First-principles data

Crystal & Space group & Case & Method & Remark & Result \\
\hline
AuYS$_2$ & R$\bar{3}$m, no. 166 & point defect Vac$_{\mathrm{Au}}$, in the growth limit that most favours this defect & r²SCAN+rVV10 with HSE06 band edges & - & formation energy with Fermi level at valence band top (charge +1) 1.90 eV; formation energy with Fermi level at valence band top (charge 0) 1.39 eV; formation energy with Fermi level at valence band top (charge -1) 1.47 eV \\
K$_4$GeSe$_4$ & P$\bar{4}$3n, no. 218 & point defect Al$_{\mathrm{Ge}}$, 6c site at fractional coordinates (0.25, 0.5, 0), growth optimized for forming this defect & r²SCAN+rVV10 with HSE06 band edges & - & formation energy with Fermi level at valence band top (charge +1) 0.20 eV; formation energy with Fermi level at valence band top (charge 0) 0.71 eV; formation energy with Fermi level at valence band top (charge -1) 1.69 eV \\
C$_6$H$_4$Ag$_2$N$_2$O$_5$ & P2$_1$/c, no. 14 & point defect Vac$_{\mathrm{N}}$, Wyckoff position 4e at (0.26, 0.2, 0.68), chemical potentials fixed by the host's decomposition products & r²SCAN+rVV10 with HSE06 band edges & further charges may be stable & formation energy with Fermi level at valence band top (charge -1) 2.32 eV \\
SnBeAg$_2$Se$_4$ & I$\bar{4}$, no. 82 & point defect Vac$_{\mathrm{Sn}}$, in the growth limit that most favours this defect & r²SCAN+rVV10 with HSE06 band edges & - & formation energy with Fermi level at valence band top (charge -4) 7.78 eV \\